crystal & space group & system & functional & result \\
\hline
BaMo(PO$_{4}$)$_{2}$ & P$\bar{1}$ & - & r2SCAN+U & elastic constant C$_{44}$ 42.8 GPa; elastic constant C$_{55}$ 36.5 GPa; elastic constant C$_{66}$ 38.4 GPa; elastic constant C$_{14}$ 1.9 GPa; elastic constant C$_{15}$ 19.7 GPa; elastic constant C$_{16}$ -21.9 GPa \\
Ti$_{2}$TcAl & Cmcm & (100) surface plane & r2SCAN meta-GGA & surface energy γ 2.47 J m-2 \\